Computed values

r²SCAN+rVV10 gives GeTe(11-20) [R3m]/K2PtCl4(201) [P4/mmm] a work of separation W_sep of 0.199 J/m2, a shortest film–substrate distance of 2.99 Å and an interface dipole Δ of 0.419 eV.
r²SCAN gives tetragonal CuAlSiSe4 in No. 82 a closest Si–Se contact distance of 2.29 Å, a closest Al–Se contact distance of 2.41 Å and a closest Cu–Se contact distance of 2.42 Å.
r²SCAN gives monoclinic Mg-Zn-In compound Mg6ZnIn5 in No. 10 a reflectance dip wavelength of 740 nm and a R_min at the reflectivity dip of 64 %.
HSE06 with spin–orbit coupling predicts that holes in the valence band of ordered Hf0.5Zr0.5O2 in No. 88 has a thermoelectric power (TEP) at 900 K with doping of 1e+18 per cubic centimetre of 899 μV K⁻¹, a thermoelectric power (TEP) at 900 K with doping of 1e+19 per cubic centimetre of 701 μV K⁻¹, a thermoelectric power (TEP) at 900 K with doping of 1e+20 per cubic centimetre of 502 μV K⁻¹ and a thermoelectric power (TEP) at 900 K with doping of 1e+21 per cubic centimetre of 305 μV K⁻¹.